Calculated properties

crystal	space group	system	method	result
ZnHgTe2	P-4m2	(001) biaxial strain, ε = +1.5%	Stillinger-Weber (force field)	strain energy 2.726 meV per atom; average in-plane stress (tensile positive) 0.935 GPa
BeO2	Pa-3	(001) biaxial strain, ε = +2%	r²SCAN+D3(BJ)-ATM	strain energy 5.679 meV per atom; average in-plane stress (tensile positive) 6.688 GPa
Y2SrBaO5	P-1	(001) biaxial strain, ε = +1.5%	r²SCAN	strain energy 3.351 meV per atom; average in-plane stress (tensile positive) 2.218 GPa
PdPtSe4	P2_1/c	(001) biaxial strain, ε = +4.5%	r²SCAN+rVV10	strain energy 42.68 meV per atom; average in-plane stress (tensile positive) 6.214 GPa
AlCu5AgRh	Pmm2	[010]–[001] shear strain: +2.25%	SevenNet-l3i5 (machine-learned potential)	strain energy 0.892 meV per atom; shear stress 0.958 GPa
Tl2MgSiTe4	I-42m	under uniaxial strain of +3% in the [100] direction	r²SCAN	strain energy 2.117 meV per atom; tension-positive uniaxial stress 0.679 GPa
L12 Pd3Ti	-	under uniaxial strain of -3% in the [111] direction	OFR2	strain energy 13.52 meV per atom; tension-positive uniaxial stress -9.944 GPa
Pb3SrS4	R-3m	under uniaxial strain of -0.5% in the [1-100] direction	Hartree-Fock+SOC	strain energy 0.161 meV per atom; tension-positive uniaxial stress -0.352 GPa